Calculated properties

HfMoN [P3m1] was studied in PET-OMat-S (machine-learned potential), where its bulk modulus B equals 217 GPa.